Calculated properties

Q: What does SOGGA give for TiZr2Zn3 (P4/mmm)?
A: The unit cell volume is 100.5 Å³ and the number of formula units Z is 1.

Task: estimate the BEEF-vdW result for Hf7Te (Fm-3m).
Answer: unit cell volume (32 atoms) 705.1 Å³

Task: estimate the DFT-PBE result for 2H-silicon carbide.
Answer: unit cell volume 41.96 Å³ and number of atoms in the cell 4

Q: What does r²SCAN+rVV10 give for Bi2SiSe5 (P-1)?
A: The unit cell volume is 915.8 Å³ and the number of formula units Z is 4.

Task: estimate the DFT-r2SCAN result for Nb4FeGa (P4/mcc).
Answer: unit cell volume (12 atoms) 199.3 Å³

Task: estimate the DFT-HSE06 result for Lu2SnSe (R-3m).
Answer: unit cell volume (hexagonal axes, Z = 3) 311.6 Å³

Q: What does TM give for Co3Si (P63/mmc)?
A: The unit cell volume is 81.05 Å³ and the number of formula units Z is 2.

Task: estimate the HSE06+D3 result for strontium chlorofluoride (R-3m).
Answer: unit cell volume (hexagonal axes, Z = 6) 412.6 Å³ and volume per atom 22.92 Å³

Task: estimate the DFT-r2SCAN result for cadmium selenate (Cmcm).
Answer: unit cell volume (24 atoms) 343.8 Å³

Q: What does DFT-r2SCAN give for Cs2OsO4F2 (R3)?
A: The unit cell volume (hexagonal axes, Z = 3) is 642.1 Å³.

Q: What does r²SCAN+rVV10 give for LiZnInF6 (P321)?
A: The unit cell volume is 311.6 Å³ and the number of atoms in the cell is 27.

Task: estimate the LAK result for TiSn3O8 (I-42m).
Answer: unit cell volume 269.8 Å³, number of atoms in the cell 24 and volume per atom 11.24 Å³